Calculated properties

| Compound | Space group | Method | Result |
|---|---|---|---|
| CdHg3SeTe3 | R3m | Stillinger-Weber (force field) | unit-cell volume (hexagonal axes) 774.4 Å³; number of atoms in the cell 24 |
| N2SiTi4 | #63 | HSEsol | unit cell volume 326.4 Å³; number of atoms in the cell 28; volume per atom 11.66 Å³ |
| S3SeSnZr | #156 | SCAN+rVV10 | conventional cell volume 142.4 Å³; number of atoms in the cell 6; volume per atom 23.74 Å³ |
| FeRuSiTa | #216 | r2SCAN | cell volume V 215.5 Å³; number of atoms in the cell 16 |